Computed values

compound & symmetry & functional & remark & result \\
\hline
orthorhombic SnSrOTe & Pnma & HSE06 + spin-orbit coupling & - & Seebeck coefficient along a at zero doping and T = 900 K -317 μV/K; Sb (undoped, 900 K) 233 μV/K; Seebeck coefficient Sc of the undoped material at 900 K 436 μV/K \\
tetragonal AuAgF₄ & I4/mcm & r2SCAN + spin-orbit coupling & The undoped crystal's own electrons and holes change the coefficient by 10 μV/K or more up to 10¹⁹ per cm³ at 900 K, and the second set's often at heavier doping and lower temperature too. Those values hang on the gap, and on giving electrons and holes the same relaxation time. r2SCAN usually makes a gap too narrow. HSE06 gives these bands a gap of 2.66 eV; The holes are so heavy that they may hop rather than move in bands, which the calculation assumes & Seebeck coefficient along a at zero doping and T = 600 K -272 μV/K; Seebeck coefficient along a at zero doping and T = 900 K -195 μV/K; Seebeck coefficient Sc of the undoped material at 600 K -946 μV/K; Seebeck coefficient Sc of the undoped material at 900 K -676 μV/K \\
Cu3VSe4 & P-43m & r2SCAN + spin-orbit coupling & The undoped crystal's own electrons and holes change the coefficient by 10 μV/K or more up to 10¹⁸ per cm³ at 900 K, and the second set's often at heavier doping and lower temperature too. Those values hang on the gap, and on giving electrons and holes the same relaxation time. r2SCAN usually makes a gap too narrow. HSE06 gives these bands a gap of 1.69 eV & Seebeck coefficient S of the undoped material at 600 K 520 μV/K; Seebeck coefficient S of the undoped material at 900 K 407 μV/K \\
monoclinic OsSc₄Cl₄ & C2/c & HSE06 + spin-orbit coupling & - & Seebeck coefficient S of the undoped material at 600 K 396 μV/K; Seebeck coefficient S of the undoped material at 900 K 352 μV/K \\
CuNbO3 & P21/c & HSE06 + spin-orbit coupling & - & Seebeck coefficient S of the undoped material at 900 K -740 μV/K \\
hexagonal Sr₃CoC₃N₃ & P6₃/m & HSE06 + spin-orbit coupling & - & Seebeck coefficient S of the undoped material at 900 K -650 μV/K \\
antiperovskite SnBa₃O & - & r2SCAN + spin-orbit coupling & The undoped crystal's own electrons and holes change the coefficient by 10 μV/K or more up to 10¹⁹ per cm³ at 300 K, up to 10²⁰ at 600 K and up to 10²⁰ at 900 K, and the second set's often at heavier doping and lower temperature too. Those values hang on the overlap, and on giving electrons and holes the same relaxation time. r2SCAN can close a real gap. HSE06 gives these bands a gap of 0.04 eV & Seebeck coefficient S of the undoped material at room temperature -3 μV/K; Seebeck coefficient S of the undoped material at 600 K 32 μV/K; Seebeck coefficient S of the undoped material at 900 K 38 μV/K \\
monoclinic TiHfSe₄ & P2/m & r2SCAN + spin-orbit coupling & The undoped crystal's own electrons and holes change the coefficient by 10 μV/K or more up to 10¹⁹ per cm³ at 300 K, up to 10²⁰ at 600 K and up to 10²⁰ at 900 K, and the second set's often at heavier doping and lower temperature too. Those values hang on the overlap, and on giving electrons and holes the same relaxation time. r2SCAN can close a real gap. HSE06 gives these bands a gap of 0.27 eV & Seebeck coefficient S of the undoped material at room temperature 9 μV/K; Seebeck coefficient S of the undoped material at 600 K 13 μV/K; Seebeck coefficient S of the undoped material at 900 K 15 μV/K \\
K2AuBi & Cmcm & HSE06 + spin-orbit coupling & - & Seebeck coefficient S of the undoped material at 900 K -325 μV/K \\
tetragonal AlPt₂Zr₂Sb & I4̄2d & HSE06 + spin-orbit coupling & - & Seebeck coefficient along a at zero doping and T = 900 K -317 μV/K; Seebeck coefficient Sc of the undoped material at 900 K -432 μV/K \\
Pt3In2 & P63/mmc & r2SCAN + spin-orbit coupling & The undoped crystal's own electrons and holes change the coefficient by 10 μV/K or more up to 10²¹ per cm³ at 300 K, up to 10²¹ at 600 K and up to 10²¹ at 900 K, and the second set's often at heavier doping and lower temperature too. Those values, of which some even have their sign reversed, hang on the overlap, and on giving electrons and holes the same relaxation time & Seebeck coefficient S of the undoped material at room temperature 3 μV/K; Seebeck coefficient S of the undoped material at 600 K 0 μV/K; Seebeck coefficient S of the undoped material at 900 K -8 μV/K \\
orthorhombic In₄AsP₃ & Amm2 & r2SCAN + spin-orbit coupling & The undoped crystal's own electrons and holes change the coefficient by 10 μV/K or more up to 10¹⁸ per cm³ at 900 K, and the second set's often at heavier doping and lower temperature too. Those values hang on the gap, and on giving electrons and holes the same relaxation time. r2SCAN usually makes a gap too narrow. HSE06 gives these bands a gap of 1.06 eV & Seebeck coefficient S of the undoped material at 600 K -465 μV/K; Seebeck coefficient S of the undoped material at 900 K -290 μV/K \\
monoclinic Ga₂Sr₃P₄ & C2/c & r2SCAN + spin-orbit coupling & - & thermoelectric power of the undoped crystal along its lowest-resistivity direction at 900 K 512 μV/K; zero-doping Seebeck coefficient at 900 K in the second most conductive principal direction -85 μV/K; Seebeck coefficient S of the undoped material at 900 K along the principal axis of lowest conductivity 21 μV/K \\
cubic GaMg₂Li & Fm3̄m & HSE06 + spin-orbit coupling & - & Seebeck coefficient S of the undoped material at room temperature -4 μV/K; Seebeck coefficient S of the undoped material at 600 K -5 μV/K; Seebeck coefficient S of the undoped material at 900 K -6 μV/K \\
tetragonal Ag₃SbO₄ & P4₁22 & HSE06 + spin-orbit coupling & - & Seebeck coefficient S of the undoped material at 600 K -715 μV/K; Seebeck coefficient S of the undoped material at 900 K -513 μV/K \\
rhombohedral BiSb₃Te₆ & R3m & r2SCAN + spin-orbit coupling & The undoped crystal's own electrons and holes change the coefficient by 10 μV/K or more up to 10¹⁹ per cm³ at 300 K, up to 10¹⁹ at 600 K and up to 10²⁰ at 900 K, and the second set's often at heavier doping and lower temperature too. Those values hang on the gap, and on giving electrons and holes the same relaxation time. r2SCAN usually makes a gap too narrow. HSE06 gives these bands a gap of 0.13 eV & Seebeck coefficient along a at zero doping and T = 300 K 131 μV/K; Seebeck coefficient along a at zero doping and T = 600 K 56 μV/K \\
tetragonal SnBeAg₂S₄ & I4̄2m & HSE06 + spin-orbit coupling & - & Seebeck coefficient along a at zero doping and T = 900 K -567 μV/K; Seebeck coefficient Sc of the undoped material at 900 K -368 μV/K \\
2H-MoSe₂ & - & r2SCAN + spin-orbit coupling & The undoped crystal's own electrons and holes change the coefficient by 10 μV/K or more up to 10¹⁸ per cm³ at 900 K, and the second set's often at heavier doping and lower temperature too. Those values hang on the gap, and on giving electrons and holes the same relaxation time. r2SCAN usually makes a gap too narrow. HSE06 gives these bands a gap of 1.46 eV & Seebeck coefficient along a at zero doping and T = 600 K -121 μV/K; Seebeck coefficient along a at zero doping and T = 900 K -31 μV/K \\
monoclinic IrSb₂ & P2₁/c & HSE06 + spin-orbit coupling & - & thermoelectric power of the undoped crystal along its lowest-resistivity direction at 600 K 520 μV/K; thermoelectric power of the undoped crystal along its lowest-resistivity direction at 900 K 327 μV/K; zero-doping Seebeck coefficient at 600 K in the second most conductive principal direction -371 μV/K; zero-doping Seebeck coefficient at 900 K in the second most conductive principal direction -245 μV/K; Seebeck coefficient S of the undoped material at 600 K along the principal axis of lowest conductivity 495 μV/K; Seebeck coefficient S of the undoped material at 900 K along the principal axis of lowest conductivity 338 μV/K \\
As2Te2S & R-3m & HSE06 + spin-orbit coupling & - & Seebeck coefficient S of the undoped material at 600 K -229 μV/K; Seebeck coefficient S of the undoped material at 900 K -132 μV/K \\
rhombohedral Ga₂SrP₂ & R3̄m & r2SCAN + spin-orbit coupling & The undoped crystal's own electrons and holes change the coefficient by 10 μV/K or more up to 10¹⁸ per cm³ at 600 K and up to 10¹⁹ at 900 K, and the second set's often at heavier doping and lower temperature too. Those values hang on the gap, and on giving electrons and holes the same relaxation time. r2SCAN usually makes a gap too narrow. HSE06 gives these bands a gap of 0.56 eV & Seebeck coefficient S of the undoped material at room temperature 129 μV/K; Seebeck coefficient S of the undoped material at 600 K 31 μV/K; Seebeck coefficient S of the undoped material at 900 K -1 μV/K \\
In7GeIrO8 & F-43m & r2SCAN + spin-orbit coupling & The undoped crystal's own electrons and holes change the coefficient by 10 μV/K or more up to 10¹⁸ per cm³ at 600 K and up to 10²⁰ at 900 K, and the second set's often at heavier doping and lower temperature too. Those values, of which some even have their sign reversed, hang on the gap, and on giving electrons and holes the same relaxation time. r2SCAN usually makes a gap too narrow. HSE06 gives these bands a gap of 1.29 eV; The holes are so heavy that they may hop rather than move in bands, which the calculation assumes & Seebeck coefficient S of the undoped material at 600 K -498 μV/K; Seebeck coefficient S of the undoped material at 900 K -329 μV/K \\
monoclinic Ag₃RbS₂ & C2/m & r2SCAN + spin-orbit coupling & The undoped crystal's own electrons and holes change the coefficient by 10 μV/K or more up to 10¹⁸ per cm³ at 600 K and up to 10¹⁹ at 900 K, and the second set's often at heavier doping and lower temperature too. Those values, of which some even have their sign reversed, hang on the gap, and on giving electrons and holes the same relaxation time. r2SCAN usually makes a gap too narrow. HSE06 gives these bands a gap of 1.15 eV & Seebeck coefficient S of the undoped material at room temperature -510 μV/K; Seebeck coefficient S of the undoped material at 600 K -260 μV/K; Seebeck coefficient S of the undoped material at 900 K -179 μV/K \\
orthorhombic TlBr₂ & Pnna & r2SCAN + spin-orbit coupling & - & Seebeck coefficient S of the undoped material at 900 K -846 μV/K \\